First-principles data

At the PBEsol level, TaNb11 in Immm shows a unit cell volume (Z = 2) of 420.7 Å³.
According to PBEsol, Ti₃MoNi₂ in P4/mmm has a unit cell volume of 83.14 Å³ and a number of formula units Z of 1.